When hexagonal BaCaSn6 (P-6m2) is calculated with DFT-r2SCAN, the E_hull is 97 meV atom⁻¹, the cohesive energy is 3.33 eV atom⁻¹, the density of states at the Fermi level is 0.38 per eV per atom, the bare linear specific-heat coefficient γ_b is 7.12 mJ/(mol K²), the mass per unit volume is 6.16 g/cm³ and the formation energy with SOC is -0.369 eV atom⁻¹. When trigonal CCuNb2S2 (P3m1) (biaxial ε_∥ = -1.5%, (11-20) plane) is calculated with PBEsol+DMFT, the γ_el is 4.284 mJ/(mol K²). When cubic Fe2RuSi (F-43m) is calculated with DFT-r2SCAN, the E_hull is 33 meV atom⁻¹, the cohesive energy is 5.39 eV atom⁻¹, the density of states at the Fermi level is 0.47 per eV per atom, the bare linear specific-heat coefficient γ_b is 4.40 mJ/(mol K²) and the mass per unit volume is 8.36 g/cm³. When cubic NNi8 (Fm-3m) (+0.5% [001] uniaxial strain) is calculated with PBEsol+DMFT, the γ_el is 86.598 mJ/(mol K²). We ran DFT-r2SCAN on monoclinic Ga9Pd3Sr2 (C2/c) and found that its E_hull is 44 meV atom⁻¹, its cohesive energy is 3.51 eV atom⁻¹, its density of states at the Fermi level is 0.19 per eV per atom, its bare linear specific-heat coefficient γ_b is 6.3 mJ/(mol K²) and its mass per unit volume is 7.37 g/cm³. When orthorhombic Ru6ScV5 (Cmmm) is calculated with DFT-r2SCAN, the E_hull is 29 meV atom⁻¹, the cohesive energy is 5.79 eV atom⁻¹, the density of states at the Fermi level is 0.63 per eV per atom, the bare linear specific-heat coefficient γ_b is 17.8 mJ/(mol K²) and the mass per unit volume is 9.02 g/cm³. When orthorhombic AlCuMg (Cmcm) is calculated with DFT-r2SCAN, the E_hull is 58 meV atom⁻¹, the cohesive energy is 3.22 eV atom⁻¹, the density of states at the Fermi level is 0.27 per eV per atom, the bare linear specific-heat coefficient γ_b is 1.89 mJ/(mol K²) and the mass per unit volume is 3.92 g/cm³. When monoclinic C3Sc4Sn3Ta2 (C2/c) is calculated with DFT-r2SCAN, the E_hull is 14 meV atom⁻¹, the cohesive energy is 6.14 eV atom⁻¹, the density of states at the Fermi level is 0.35 per eV per atom, the bare linear specific-heat coefficient γ_b is 10.0 mJ/(mol K²), the mass per unit volume is 7.59 g/cm³ and the formation energy with SOC is -0.747 eV atom⁻¹. We ran DFT-r2SCAN on orthorhombic Ca2PPd2Pt6 (Amm2) and found that its E_hull is 42 meV atom⁻¹, its cohesive energy is 5.27 eV atom⁻¹, its density of states at the Fermi level is 0.40 per eV per atom, its bare linear specific-heat coefficient γ_b is 10.4 mJ/(mol K²), its mass per unit volume is 12.54 g/cm³ and its formation energy with SOC is -0.707 eV atom⁻¹. When La2Ir4GaSi3 (P-4m2) is calculated with DFT-r2SCAN, the E_hull is 21 meV atom⁻¹, the cohesive energy is 6.37 eV atom⁻¹, the density of states at the Fermi level is 0.58 per eV per atom, the bare linear specific-heat coefficient γ_b is 13.6 mJ/(mol K²), the mass per unit volume is 11.18 g/cm³ and the formation energy with SOC is -1.040 eV atom⁻¹. When tetragonal Ni2RhZn4 (I4/mmm) is calculated with DFT-r2SCAN, the E_hull is 57 meV atom⁻¹, the cohesive energy is 3.22 eV atom⁻¹, the density of states at the Fermi level is 0.37 per eV per atom, the bare linear specific-heat coefficient γ_b is 6.16 mJ/(mol K²) and the mass per unit volume is 8.41 g/cm³. We ran PBEsol+DMFT on rhombohedral MoN3W2 (R32) and found that its γ_el is 7.686 mJ/(mol K²). We ran DFT-r2SCAN on rhombohedral Ir8ScY3 (R3m) and found that its E_hull is 14 meV atom⁻¹, its cohesive energy is 6.97 eV atom⁻¹, its density of states at the Fermi level is 0.54 per eV per atom, its bare linear specific-heat coefficient γ_b is 15.2 mJ/(mol K²), its mass per unit volume is 14.58 g/cm³ and its formation energy with SOC is -0.862 eV atom⁻¹. We ran DFT-r2SCAN on tetragonal FeMgRh4Zn2 (P4/mmm) and found that its E_hull is 6 meV atom⁻¹, its cohesive energy is 4.31 eV atom⁻¹, its density of states at the Fermi level is 0.42 per eV per atom, its bare linear specific-heat coefficient γ_b is 7.92 mJ/(mol K²) and its mass per unit volume is 9.52 g/cm³. We ran DFT-r2SCAN on Cu2HfTe3 (C2/m) and found that its C_V,m at 50 K is 66.0 J/(mol K), its C_V,m at 100 K is 115.8 J/(mol K), its C_V,m at 200 K is 139.8 J/(mol K), its C_V,m at 298 K is 145.2 J/(mol K), its C_V,m at 600 K is 148.2 J/(mol K) and its C_V,m at 1000 K is 149.4 J/(mol K). We ran PBEsol+DMFT on orthorhombic Ni2SbSn (Amm2) and found that its γ_el is 4.944 mJ/(mol K²).